ZrRhAs (space group F-43m) by PBEsol → formation energy from the elements -1.04 eV atom⁻¹
CuPtO3 (space group C2/m) by r2SCAN+U → formation energy from the elements -0.77 eV atom⁻¹
Rb₂Pt₄Se₃S₃ (space group P1) by LAK (remark: doubtful: it includes the strain energy of another functional's geometry) → formation energy from the elements -0.84 eV atom⁻¹
In₄B₂P₅Sb (space group P3m1) by PET-OMat-S (machine-learned potential) → formation energy from the elements 0.17 eV atom⁻¹
Zr₂CSb (space group R-3m) by LDA → formation energy from the elements -0.83 eV atom⁻¹
ScF3 (space group Pm-3m) by HSE06 → formation energy from the elements -4.20 eV atom⁻¹ [experiment: formation enthalpy -1629.2 kJ/mol (298 K)]
BaSrMgTaO₆ (space group F-43m) by r2SCAN → formation energy from the elements -3.01 eV atom⁻¹
rocksalt SnAs by r2SCAN → formation energy from the elements -0.05 eV atom⁻¹
LiVTe₂ (space group P6₃/mmc) by PBEsol → formation energy from the elements -0.56 eV atom⁻¹
Ta₄Co₇RuAl₄ (space group P-43m) by HSE06 (remark: doubtful: it includes the strain energy of another functional's geometry) → formation energy from the elements -0.60 eV atom⁻¹
TbAl (space group Pm-3m) by r2SCAN → formation energy from the elements -0.45 eV atom⁻¹
TaCoNiSi₃ (space group R3m) by HSE06 (remark: doubtful: it includes the strain energy of another functional's geometry) → formation energy from the elements -0.38 eV atom⁻¹